When BaFeCoP2 [I-4m2] is calculated with HSE12s, the near-Fermi-level density of states (DOS, window half-width ≈ 0.2 eV) is 0.262 states/eV per atom.
When Au14SbAs [Amm2] is calculated with r2SCAN, the 4s-projected electron count per As site in the occupied bands is 1.9, the arsenic 4s band centre (filled states only, Fermi level at zero) is -10.84 eV, the 4p-projected electron count per As site in the occupied bands is 3.5 and the arsenic 4p band centre (filled states only, Fermi level at zero) is -4.09 eV.
When amorphous WO3/In2O3-doped SnO2 (8.5 mol% WO3 and 6.4 mol% In2O3) is calculated with r²SCAN+rVV10 (remark: a learned potential made the glass), the harmonic c_V at 100 K is 0.153 J g⁻¹ K⁻¹, the harmonic c_V at 150 K is 0.227 J g⁻¹ K⁻¹, the harmonic c_V at 200 K is 0.286 J g⁻¹ K⁻¹, the harmonic c_V at 250 K is 0.330 J g⁻¹ K⁻¹, the harmonic c_V at room temperature is 0.363 J g⁻¹ K⁻¹ and the harmonic c_V at 400 K is 0.406 J g⁻¹ K⁻¹.
When Nb2WO6 [P42/mnm] is calculated with HSE06, the largest unsigned sphere-projected magnetic moment among tungsten sites is 1.19 μB and the largest unsigned sphere-projected magnetic moment among niobium sites is 0.27 μB.
We ran r²SCAN+rVV10 on C24H22CuN4O10S2 [#2] and found that its onset of opposite-spin states below the top of the valence band is 0.32 eV and its absolute difference between majority- and minority-spin CBM energies is 0.63 eV.
When ordered Mg0.5Hg0.25Cd0.25S [#121] is calculated with GW (G0W0@r²SCAN), the calculated energy band gap is 3.07 eV.
We ran r²SCAN + spin-orbit coupling on NaSScSe [#160] and found that its hole-band spin splitting is 0.00 meV and its CB spin splitting is 0.00 meV.
When C24H24MnN2O8 [P-1] is calculated with r²SCAN+rVV10 shifted to the HSE06 gap, the calculated excess of the optical onset over the energy gap is 0.09 eV, the optical absorption edge at 10 μm⁻¹ (direct transitions only) is 4.29 eV, the α_direct at λ = 589 nm is 0.00 per μm and the ideal solar cell efficiency η (thickness L = 0.5 μm, direct absorption) is 3.9 %.